{"compound": "Cs3NaTh2S6", "space_group": "C2/m, no. 12", "method": "r2SCAN+rVV10", "unit cell volume [Å³]": 745.2, "number of formula units Z": 2}
{"compound": "AgBS2", "space_group": "I-42d", "method": "r2SCANh", "unit cell volume [Å³]": 257.4, "number of formula units Z": 4, "volume per atom [Å³]": 16.09}